DFT results

- Au₃AsS₄ (Pmn2₁): r2SCAN meta-GGA unit-cell volume 408.2 Å³, number of atoms in the cell 16
- RuNiPtAl (F-43m): DFT (PBEsol) unit-cell volume (16 atoms) 213.2 Å³
- CaSO (Imm2): DFT-LDA unit-cell volume (Z = 2) 102.1 Å³
- Ba₂ZrGeO₆ (Fm3̄m): DFT (PBEsol) unit-cell volume 522.3 Å³, number of formula units Z 4
- PdCu3Sb (P4/nmm): r2SCAN meta-GGA unit-cell volume (Z = 2) 148.0 Å³, volume per atom 14.80 Å³
- NaBiFe₂O₅ (P4/mmm): r2SCAN+U unit-cell volume (Z = 1) 114.8 Å³
- Ta₃NbS₁₀ (P4mm): DFT (PBE) unit-cell volume (14 atoms) 481.8 Å³, volume per atom 34.42 Å³
- In₃GaN₄ (P3m1): DFT (PBE) unit-cell volume (8 atoms) 120.2 Å³, volume per atom 15.02 Å³
- HfNb₂C₂ (Immm): r2SCAN+SOC unit-cell volume (Z = 2) 138.8 Å³
- Li₂AuCuTe₂ (P6̄m2): MACE-MPA-0 (machine-learned potential) unit-cell volume 133.5 Å³, number of atoms in the cell 6
- W₂GaC (P6₃/mmc): r2SCAN meta-GGA unit-cell volume 106.0 Å³, number of atoms in the cell 8, volume per atom 13.24 Å³
- Ta₂Pd₃Au₄ (C2/m): PET-MAD-S 1.6 (machine-learned potential) unit-cell volume 293.5 Å³, number of atoms in the cell 18
- CoNi3 (P-6m2): DFT (PBEsol) unit-cell volume (4 atoms) 41.52 Å³, volume per atom 10.38 Å³
- BaIrGa₆ (P4/mmm): SG4 unit-cell volume (Z = 1) 156.5 Å³
- Ti2CO (P4/mmm): r2SCAN-L unit-cell volume 39.61 Å³, number of atoms in the cell 4
- Ni₅AuPd₂ (Cmmm): r2SCAN meta-GGA unit-cell volume 203.5 Å³, number of atoms in the cell 16
- SrIn₄ (R3̄m): r2SCAN meta-GGA unit-cell volume (hexagonal axes, Z = 6) 994.5 Å³, volume per atom 33.15 Å³
- Na₂MnSc₂O₅ (P3m1): r2SCAN meta-GGA unit-cell volume 118.4 Å³, number of formula units Z 1
- Nb₂Cu₃ (P4/nmm): DFT (PBEsol) unit-cell volume (10 atoms) 139.1 Å³
- Zr₂GaSeS₃ (C2/m): DFT (PBEsol) unit-cell volume (28 atoms) 645.1 Å³
- Hf₃Pb₂ (P4/mbm): MS-B86bl unit-cell volume 228.9 Å³, number of atoms in the cell 10
- ThOTe (P4/nmm): DFT (PBEsol) unit-cell volume 126.1 Å³, number of atoms in the cell 6
- W6Co6Si (R-3m): r2SCAN meta-GGA unit-cell volume (hexagonal axes) 489.5 Å³, number of formula units Z 3
- SrBeI4 (Pnma): r2SCAN meta-GGA unit-cell volume 995.0 Å³, number of formula units Z 4, volume per atom 41.46 Å³
- Ba₂NbIrO₆ (Fm3̄m): DFT (PBEsol) unit-cell volume (Z = 4) 525.2 Å³
- half-Heusler ZrCoSb (F-43m): BEEF-vdW unit-cell volume (12 atoms) 228.7 Å³, volume per atom 19.06 Å³
- Sb₄O₅S₅ (P1̄): SevenNet-0 (machine-learned potential) unit-cell volume (14 atoms) 322.3 Å³
- RbAgS3 (C2/c): HSE06 hybrid DFT unit-cell volume 591.7 Å³, number of atoms in the cell 20
- TlPbCl₂Br (Pmma): DFT (PBEsol) unit-cell volume (10 atoms) 354.9 Å³
- Cu₂CdSiS₂TeSe (P1): r2SCAN meta-GGA unit-cell volume 175.5 Å³, number of formula units Z 1
- K₄V₅O₁₄ (C2): r2SCAN meta-GGA unit-cell volume (46 atoms) 745.7 Å³
- AlHSe (Pbca): r2SCAN+rVV10 unit-cell volume (24 atoms) 462.0 Å³